First-principles data

Formula, Symmetry, Method, Net moment [μB/formula unit]
W8Sb16O47S, "P1, triclinic", HSEsol, 0.00